Computed values

At the r²SCAN level, SrCaH2Cl2 (space group P4mm) shows a computed energy gap of 4.32 eV.
At the r²SCAN level, RbBrF6 (rubidium hexafluorobromate) (space group R-3m) shows a C33 of 32.50 GPa, a C44 of 5.69 GPa, a Hill-averaged Poisson ratio of 0.314, an aggregate compressional wave velocity VP of 2.803 km/s, a vt (polycrystal) of 1.459 km/s and an elastic Debye temperature θD of 190.0 K.
At the r²SCAN level, the (11-21) face of Al3Ni2La (space group P6/mmm) (ISPIN = 1) shows a surface energy γ of 1.47 J/m^2.
According to HSE06, NaCsTeBr4Cl2 (space group C2) has a mean bond length between the Cs site and its 6 nearest neighbours of 3.637 Å.